At the optB86b-vdW level, SrMgTiPt$_2$ (I$\bar{4}$m2, no. 119) shows a unit cell volume (10 atoms) of 210.1 Å³ and a volume per atom of 21.01 Å³. At the DFT-PBE level, LiRuIn$_2$ (Fm$\bar{3}$m, no. 225) shows a conventional cell volume (Z = 4) of 277.4 Å³. According to DFT-HSE06, KAgZn$_3$S$_2$O$_2$ (Cm, no. 8) has a volume of the conventional unit cell of 310.3 Å³ and a number of atoms in the cell of 18. At the DFT-r2SCAN level, Pb$_2$SiC (R3m, no. 160) shows a unit cell volume (hexagonal axes) of 522.4 Å³ and a number of atoms in the cell of 24. According to DFT (LDA), YScTa$_2$O$_8$ (P2, no. 3) has a volume of the conventional unit cell (Z = 1) of 134.2 Å³. At the OFR2 level, Ag$_2$RaSiS$_4$ (I$\bar{4}$2m, no. 121) shows a unit cell volume (16 atoms) of 368.8 Å³. At the DFT-r2SCAN level, Hf$_2$Co$_2$Zn (Immm, no. 71) shows a cell volume V (10 atoms) of 154.2 Å³ and a volume per atom of 15.42 Å³. At the DFT (LDA) level, SrAg$_2$GeP (I4mm, no. 107) shows a cell volume (10 atoms) of 194.1 Å³. At the DFT-HSE06 level, Ba$_2$TlTaO$_6$ (Fm$\bar{3}$m, no. 225) shows a volume of the unit cell (Z = 4) of 594.3 Å³. At the DFT-PBEsol level, MoAlB MAB phase (Cmcm) shows a cell volume of 137.5 Å³ and a number of formula units Z of 4. According to DFT (LDA), Sn$_2$Te$_3$ (R$\bar{3}$m, no. 166) has a cell volume (hexagonal axes, 15 atoms) of 453.8 Å³. At the DFT-PBEsol level, Sc$_9$Hf$_2$Zr (Immm, no. 71) shows a volume of the conventional unit cell (Z = 2) of 543.8 Å³. According to GFN1-xTB (tight binding), Ti$_3$CN$_2$ (Fmmm, no. 69) has a unit-cell volume of 226.0 Å³ and a number of atoms in the cell of 24. According to DFT-PBEsol, Cs$_2$Ge$_2$Cl$_3$I$_3$ (P$\bar{4}$m2, no. 115) has a unit cell volume of 346.7 Å³, a number of atoms in the cell of 10 and a volume per atom of 34.67 Å³. According to DFT (LDA), Li$_2$BaNb$_2$O$_7$ (I4/mmm, no. 139) has a unit cell volume of 277.5 Å³ and a number of atoms in the cell of 24. At the PET-OMAD-S+D3(BJ) (machine-learned potential) level, Pb2ZrTiO6 (P4mm) shows a unit cell volume of 130.5 Å³ and a number of atoms in the cell of 10.